* rhombohedral MgAl2Se2S2 in No. 166: r2SCAN+rVV10 hole effective mass mh* in the (001) plane 1.9 mₑ